At the r2SCAN+rVV10 level, I-43d Y2C3(110) on Im-3m Cr(110) shows a work of separation of 3.09 J/m², a shortest distance across of 1.93 Å and a contact potential of -2.02 eV.
At the r2SCAN+rVV10 level, a monoclinic ScAl₃N₄(010) [wurtzite (11-20)]/tetragonal CuGaSe₂(103) junction shows a work of separation of 0.874 J/m², a shortest distance across of 1.93 Å and an interface dipole of -1.17 eV.
According to r2SCAN+rVV10, a cubic GaN(110)/cubic SrN₂O₆(110) junction has a work of separation of 0.642 J/m², a shortest distance across of 2.12 Å and an interface dipole of 0.451 eV.
According to r2SCAN+rVV10, a cubic NaCl(100)/orthorhombic BaAu₂P₄(111) junction, lattice match 2 has a work of separation of 0.456 J/m², a shortest distance across of 2.48 Å and an interface dipole of -0.955 eV.
According to r2SCAN+rVV10, a cubic ZnGa₂O₄(111)/cuprite Cu₂O(111) junction, lattice match 2 has a work of separation of 1.78 J/m², a shortest distance across of 1.87 Å and an interface dipole of -0.601 eV.
At the r2SCAN+rVV10 level, a cubic CoSi(100)/α-Pt₂Si(100) junction shows a work of separation of 2.98 J/m², a shortest distance across of 2.22 Å and a contact potential of -0.71 eV.
At the r2SCAN+rVV10 level, F-43m SiGe(110) on R-3m CaCN2(11-20) shows a work of separation of 1.01 J/m², a shortest distance across of 1.82 Å and an interface dipole of 2.34 eV.
According to r2SCAN+rVV10, a cubic LaSe(100)/bcc Cr(100) junction has a work of separation of 1.20 J/m² and a shortest distance across of 3.01 Å.
At the r2SCAN+rVV10 level, Pm-3m NdCd(110) on I-42d MgSiAs2(100) (remark: this method failed a lab check: work of separation) shows a work of separation of 2.03 J/m².
At the r2SCAN+rVV10 level, an orthorhombic LaGaO₃(001)/cubic Gd₂O₃(110) junction shows a work of separation of 1.86 J/m², a shortest distance across of 2.24 Å and an interface dipole of 1.75 eV.
According to r2SCAN+rVV10, an orthorhombic BaCO₃(001)/orthorhombic BaZnOS(010) junction has a work of separation of 0.28 J/m², a shortest distance across of 3.21 Å and an interface dipole of -0.12 eV.
At the r2SCAN+rVV10 level, P213 FeSi(100) on P42/mnm TiO2(100) shows a work of separation of 1.32 J/m², a shortest distance across of 1.77 Å and an interface dipole of -0.737 eV.
According to r2SCAN+rVV10, a tetragonal CuAl₂(110)/tetragonal ZrO₂(001) junction (remark: this method failed a lab check: work of separation) has a work of separation of 1.44 J/m².
According to r2SCAN+rVV10, the tetragonal zirconia-structured HfO₂(101)–Fe(110) interface (remark: this method failed a lab check: a work of adhesion's change between two substrates) has a work of separation of 1.66 J/m², a work of adhesion (at most twice the metal's surface energy) of 1.66 J/m² and a contact angle of 115 degrees.
According to r2SCAN+rVV10, a hexagonal TaSi₂(101̄0)/bcc Ta(110) junction has a work of separation of 4.78 J/m², a shortest distance across of 2.49 Å and a contact potential of -0.460 eV.
According to r2SCAN+rVV10, a hexagonal AuSn(101̄1)/tetragonal SrHBr(001) junction (remark: this method failed a lab check: work of separation) has a work of separation of 0.35 J/m².